DFT results

Ba₃U₂P₂O₅ (I4/mmm) | r2SCAN shifted to the HSE06 gap | refractive index at long wavelengths 2.56 | electronic permittivity 6.54 | refractive index at 589 nm 3.15 | birefringence at long wavelengths 0.467 | birefringence at 589 nm 0.996 | onset of direct absorption at 1 per μm 1.80 eV
Ti₈PdCu₃ (P4/mmm) | DFT (r2SCAN) | bulk modulus 139 GPa
Ca₆Ag₂Ga (Fmmm) | DFT (r2SCAN) | resistivity times mean free path along worst axis 41.9 ×10⁻¹⁶ Ω m²
Sr₂MgSb₂ (Cmc2₁), conduction electrons | r2SCAN+SOC | Seebeck coefficient at 900 K (doping 1e+18 per cm³) -527 μV/K | Seebeck coefficient at 900 K (doping 1e+19 per cm³) -338 μV/K | Seebeck coefficient at 900 K (doping 1e+20 per cm³) -161 μV/K
Nb₄Ag₃ (P6/mmm) | hybrid DFT (HSE06) (remark: without LO-TO splitting) | top optical phonon 302 cm⁻¹
cinnabar (HgS) | r2SCAN+rVV10 | distance to the next valence band 0.00 eV
cubic Li₃N | DFT (r2SCAN) | density 1.89 g/cm³ | energy above competing phases 157 meV/atom [measured: Li3N (P6/mmm): density = 1.27 g/cm³]
MgZn5Te6 (P3m1) | TPSSh | calculated band gap 2.10 eV
Cs₂UO₂(P₂O₇) (Pmmn), Cs self-interstitial | r2SCAN with HSE06 band edges (remark: further charges may be stable) | unpaired electrons (charge +1) 0.00 | unpaired electrons (charge 0) 1
HfNi₄Ga (F4̄3m) | DFT (r2SCAN) | interband ε2 (0.5 eV) 108 | interband ε2 (0.75 eV) 53 | interband ε2 (1 eV) 38 | interband ε2 (1.25 eV) 35 | interband ε2 (1.5 eV) 23 | interband ε2 (2 eV) 20
YAlO3 (Pnma), Mg on Al's site, in the growth that favours it most | r2SCAN with HSE06 band edges (remark: further charges may be stable) | formation energy with Fermi level in mid gap -0.87 eV
FeRh₂B (Pnma) | DFT (r2SCAN) | magnetisation 1.05 T | spin polarisation at Fermi level -45 %